Computed values

r²SCAN+rVV10 predicts that HfSbSiSe₆ in Cm has a density of 5.14 g/cm³, an energy above competing phases of 70 meV/atom and a cohesive energy of 4.09 eV/atom. DFT-HSE06 gives a neutral C-on-Sn antisite in SnSi5CGe5 in Pmm2 (48-atom cell) a density of states within about 0.4 eV of the Fermi level of 0.043 states/eV per atom. r²SCAN+rVV10 predicts that Sr₅SnSe₆ in C2/m (at 300 K) has a frequency below which heat is carried (50%) of 47 cm-1 and a frequency below which heat is carried (90%) of 130 cm-1. BEEF-vdW predicts that In₅SnBiSb₂Te in P1 has a bulk modulus of 29 GPa. DFT-r2SCAN predicts that the (100) surface of NiIr3O6 in P2/m (ending in O over 2 Ir and, on the other side, ending in O over O and NiIr) has a mean surface energy of 1.54 J/m² and a mean tensile surface stress averaged over directions of 2.2 N/m. PBEsol+DMFT predicts that Fe₂As₂O₇ in P2₁/c (on the lattice of Fe2P2O7) has a largest lasting moment of a d shell in the paramagnet of 3.834 μB and a largest instantaneous moment of a d shell of 3.858 μB. DFT-r2SCAN predicts that the (10-10) face of TlMo₃Se₃ in P6₃/m (outermost layer Se, subsurface Tl) has an outer atoms move out from slab middle (Se) of -0.01 Å. r²SCAN+rVV10 predicts that GdHI₂ in P6₃/mmc has a nearest neighbours (Gd–H) of 2.32 Å and a nearest neighbours (Gd–I) of 3.15 Å. DFT-HSE06 gives RbLiZnSe₂ in I-4m2 a calculated band gap of 2.9 eV. DFT-r2SCAN gives Si_Ga substitutional defect at the interface between Au(001) and GaAs(001) (1.56×10¹⁴ per cm²) (remark: a lone dopant may differ; an idealized interface; this method failed its lab check on Si and Ge) an energy relative to the main interface site (in place of Ga, in the interior of GaAs) of 1.13 eV, an energy relative to the main interface site (in place of Ga, in the seventh atomic layer of GaAs) of 0.89 eV, an energy relative to the main interface site (in place of Ga, in the third atomic layer of GaAs) of 0.36 eV and an energy relative to the main interface site (in place of Ga, in the first atomic layer of GaAs) of 0.00 eV. r²SCAN+rVV10 predicts that C₁₈H₁₇BrOTi in P-1 has a hole mass (at 12° from [1−11]) of 19 m_e and a hole mass (at 18° from [110]) of 30 m_e. DFT-HSE06 gives the N_O–Hᵢ pair in beta-gallium oxide (remark: N_O–H_i(+5) may not be converged; shallow levels aren't counted) a highest stable charge of 5 e. DFT-r2SCAN gives FeGe₄P₄ in P1 a largest longitudinal e of 0.27 C/m², a largest longitudinal d of 1.6 pC/N, a largest shear d of 2.7 pC/N, a size of hydrostatic d of 1.5 pC/N, a largest longitudinal g of 8.7 mV m/N and a largest thickness coupling k2 of 0.2 %. DFT-r2SCAN predicts that Pt₅Zn₂Si in Pbam has a calculated band gap with spin-orbit coupling of 0.00 eV. r²SCAN+rVV10 predicts that the (10-12) face of Ba₅Sb₃ in P6₃/mcm has a surface energy of 0.6 J/m². DFT-r2SCAN predicts that SrCu₄Ga₄ in I4/m has an elastic constant (C11) of 121 GPa, an elastic constant (C12) of 91.4 GPa, an elastic constant (C13) of 36.0 GPa, an elastic constant (C33) of 191 GPa, an elastic constant (C44) of 28.9 GPa and an elastic constant (C66) of 65.4 GPa.